First-principles data

Within DFT (r2SCAN), Cd6PdO8 (Fm-3m) is found to have a CBM effective mass of 0.23 m0.
Within DFT (r2SCAN), La<sub>2</sub>ONBr (C2/m) is found to have a CBM effective mass of 1.50 m0.
C<sub>9</sub>H<sub>3</sub>Cl<sub>2</sub>NO<sub>2</sub>S (C2/c) (at 4.5 GPa) was studied in rVV10, where its CBM effective mass equals 3.25 m0.
RuAsS (P2<sub>1</sub>) was studied in DFT (r2SCAN), where its CBM effective mass equals 1.84 m0.
KNa4GaO4 (Pbca) was studied in DFT (r2SCAN), where its CBM effective mass equals 0.40 m0.
Mg<sub>2</sub>GeSiO<sub>6</sub> (Cc) was studied in revTPSS, where its CBM effective mass equals 0.40 m0.
Within r2SCAN+rVV10, Cs<sub>2</sub>TlHCl<sub>6</sub> (I4mm) is found to have a CBM effective mass of 0.64 m0.
Within GLLB-SC, MgIn<sub>2</sub>HfO<sub>6</sub> (R-3) (-1.5% uniaxial strain along [1-100]) is found to have a CBM effective mass of 0.40 m0.